When orthorhombic Al4ZnBa3 [Pmmn, orthorhombic] is calculated with DFT-r2SCAN, the energy above the hull (EAH) is 18 meV/atom, the crystal binding energy relative to isolated atoms is 3.02 eV per atom, the DOS(E_F) is 0.43 per eV per atom, the γ_band is 8.00 mJ/(mol K²) and the density is 3.86 g/cm^3. When monoclinic GaIn4Mg [C2/m, monoclinic] is calculated with DFT-r2SCAN, the crystal binding energy relative to isolated atoms is 2.36 eV per atom, the DOS(E_F) is 0.39 per eV per atom, the γ_band is 5.52 mJ/(mol K²) and the density is 6.45 g/cm^3. When rhombohedral AgNi2Co [R-3m, rhombohedral] is calculated with PBEsol+DMFT, the Sommerfeld coefficient γ is 73.72 mJ/(mol K²). We ran PBEsol+DMFT on the (10-10) surface of Pt5Ni [P-62m] (12.2 Å film) and found that its Sommerfeld coefficient γ is 34.518 mJ/(mol K²). We ran DFT-r2SCAN on cubic Mg3NF3 [Pm-3m, cubic] and found that its phonon entropy S_ph(50 K) is 2.8 J/(mol K), its phonon entropy S_ph(100 K) is 21.0 J/(mol K), its phonon entropy S_ph(200 K) is 75.6 J/(mol K), its phonon entropy S_ph(298 K) is 126.0 J/(mol K), its phonon entropy S_ph(600 K) is 233.1 J/(mol K) and its phonon entropy S_ph(1000 K) is 319.2 J/(mol K). When Y2CoIr3Ga4 [P-4m2] is calculated with DFT-r2SCAN, the energy above the hull (EAH) is 81 meV/atom, the crystal binding energy relative to isolated atoms is 5.26 eV per atom, the DOS(E_F) is 0.44 per eV per atom, the γ_band is 10.4 mJ/(mol K²), the density is 10.35 g/cm^3 and the formation energy per atom including spin-orbit coupling is -0.674 eV per atom. When monoclinic Ni2FeTe4 [C2/m, monoclinic] (+1% equibiaxial strain in (100)) is calculated with PBEsol+DMFT, the Sommerfeld coefficient γ is 22.456 mJ/(mol K²). When orthorhombic CuRh2B [Cmcm, orthorhombic] is calculated with DFT-r2SCAN, the energy above the hull (EAH) is 0.0 meV/atom, the crystal binding energy relative to isolated atoms is 5.50 eV per atom, the DOS(E_F) is 0.67 per eV per atom, the γ_band is 6.28 mJ/(mol K²) and the density is 10.08 g/cm^3.